r2SCAN+U predicts that CaMgMnCl6 [P42nm] has an ab-plane effective electron mass of 27 m_0 and an electron effective mass along the c axis of 2.6 m_0.
DFT-r2SCAN gives antimony-121 Mössbauer spectra of ordered LaNi<sub>2</sub>Sb<sub>1.5</sub>P<sub>0.5</sub> [P-4m2] an average Mössbauer isomer shift (IS) referenced to InSb of 1.66 mm/s.
DFT-PBEsol gives Ga<sub>3</sub>PAsSb [P3m1] (P3m1 ordering, 33% unlike pairs) a cell volume per atom of 23.7 Å³/atom.
DFT-HSE06 predicts that C12H12CdI2N6 [P-1] has a calculated energy band gap of 2.33 eV.
DFT-r2SCAN predicts that FeMo2Se4 [P-1] has a rate of change of the band gap with pressure of -25.6 meV/GPa, a calculated slope of E<sub>g</sub> versus the natural logarithm of volume of 1.29 eV, a calculated dE_g^dir/d ln V of 1.29 eV and a B of 50.4 GPa.
r2SCAN + SOC predicts that Y<sub>2</sub>MnCo<sub>3</sub> [P6<sub>3</sub>/mmc] has a Co orbital moment for magnetization along the c axis of 0.084 Bohr magnetons and a Co orbital moment for magnetization along the a axis of 0.076 Bohr magnetons.
PET-OMat-S (machine-learned potential) predicts that Hf2Ta2InGa [P2/c] (2 + 2 superlattice) has a cell volume per atom of 19.6 Å³/atom.
SG4 predicts that CaZnSe2 [R-3m] has a cell volume per atom of 21.6 Å³/atom.
PET-OMAD-S (machine-learned potential) predicts that Sn<sub>5</sub>Hg<sub>2</sub>Se<sub>3</sub>Te<sub>4</sub> [Imm2] has a ΔH<sub>f</sub> of -0.27 eV atom⁻¹.
r2SCAN+rVV10 predicts that magnesium(0001) deposited on yttrium phosphide (100) has an ideal work of separation of 0.949 J/m2, a d<sub>min</sub> (film–substrate) of 2.56 Å and a work function difference (Mg minus YP) of -0.140 eV.
a dielectric-dependent hybrid + SOC predicts that the Y<sub>0.5</sub>Bi<sub>0.5</sub>Sc<sub>0.75</sub>In<sub>0.25</sub>O<sub>3</sub>–LaAl<sub>x</sub>In<sub>1−x</sub>O<sub>3</sub> (x = 0.5) heterointerface, pseudomorphic on Y<sub>0.5</sub>Bi<sub>0.5</sub>Sc<sub>0.75</sub>In<sub>0.25</sub>O<sub>3</sub>(001) has a VBO (Y<sub>0.5</sub>Bi<sub>0.5</sub>Sc<sub>0.75</sub>In<sub>0.25</sub>O<sub>3</sub> − LaAl<sub>0.5</sub>In<sub>0.5</sub>O<sub>3</sub>) of 0.823 eV, a calculated energy gap of Y<sub>0.5</sub>Bi<sub>0.5</sub>Sc<sub>0.75</sub>In<sub>0.25</sub>O<sub>3</sub> of 4.150 eV and a calculated energy gap of LaAl<sub>0.5</sub>In<sub>0.5</sub>O<sub>3</sub> of 6.142 eV.
DFT-r2SCAN gives Y<sub>6</sub>CO<sub>5</sub> [C2/m] a daylight transmission at 10 nm thickness of 82 %, a spectral width of the indefinite-permittivity range of 0.00 eV and an average interband ε₂ between 800 and 2500 nm of 12.
DFT-r2SCAN gives Si-site Y in amorphous Si<sub>40</sub>N<sub>40</sub>O<sub>20</sub> (site-averaged) (remark: the same calculation in HSE06 failed its lab check in oxides; a learned potential made the glass) an acceptor level (-/0) above E<sub>v</sub> of 0.40 eV.
r2SCAN+U+rVV10 predicts that AgCrSnCl6 [P312] has a separation of the two highest valence bands in the VBM spin channel of 0.03 eV.
r2SCAN+rVV10 shifted to the HSE06 gap gives NH<sub>4</sub>Mg(HSO<sub>4</sub>)(SO<sub>4</sub>)·2H<sub>2</sub>O [P-1] a direct-transition absorption onset at α = 1 × 10⁴ cm⁻¹ of 8.69 eV, a calculated optical absorption onset relative to E<sub>g</sub> of 1.23 eV, a direct-transition absorption onset at α = 10 × 10⁴ cm⁻¹ of 9.63 eV, a coefficient of direct absorption for 589 nm light of 0.00 per μm and a theoretical maximum power conversion efficiency of a 0.5 μm thick solar cell from direct absorption of 0.0 %.
r2SCAN+U predicts that CuBe<sub>2</sub>CoO<sub>4</sub> [R-3m] (temperature: 300) has a phonon thermal conductivity in the c direction at room temperature from the BTE with r2SCAN+U force constants of 65.69 W/m·K.
DFT-r2SCAN predicts that TiSb2 [Pnma] has a DOS(E<sub>F</sub>) of 0.22 per eV per atom.
DFT-r2SCAN gives a neutral Al vacancy in ErZn<sub>11</sub>Al [C2/m] (Al-rich limit) an unrelaxed defect formation energy of 0.89 eV.
r2SCAN + SOC predicts that mobile electrons in monoclinic copper germanium sulfide (remark: The undoped crystal's own electrons and holes change the coefficient by 10 μV/K or more up to 10¹⁸ per cm³ at 600 K and up to 10¹⁹ at 900 K, and the second set's often at heavier doping and lower temperature too. Those values hang on the gap, and on giving electrons and holes the same relaxation time. r2SCAN usually makes a gap too narrow. HSE06 gives these bands a gap of 1.20 eV) has a largest ratio of power factor to scattering time at room temperature of 7.3 ×10¹⁰ W/(m K² s), a largest ratio of power factor to scattering time at 600 K of 19 ×10¹⁰ W/(m K² s) and a largest ratio of power factor to scattering time at 900 K of 29 ×10¹⁰ W/(m K² s).
r2SCAN+D3(BJ)-ATM gives BeInAlTeSe<sub>3</sub> [P1] an ε(0) of 9.5.
DFT-r2SCAN predicts that palmierite-type strontium orthovanadate (remark: without LO-TO splitting) has a highest Γ-point phonon frequency of 900 cm^-1.
DFT-r2SCAN predicts that Zn<sub>3</sub>InAlO<sub>6</sub> [R3m] has a r2SCAN Boltzmann-transport lattice thermal conductivity κ<sub>l</sub> along the best-conducting direction at room temperature of 30.58 W/m·K.
DFT-r2SCAN gives Ag<sub>3</sub>OF<sub>2</sub> [C2/m] a separation of the two highest valence bands in the VBM spin channel of 0.03 eV.
MACE-MPA-0 (machine-learned potential) predicts that Sn-site Tl (next to 1 Ge, 1 Si and 2 Sn) in SnGe<sub>2</sub>Si<sub>4</sub> [P1] (site fraction 1/4) has a substitutional energy of 0.68 eV.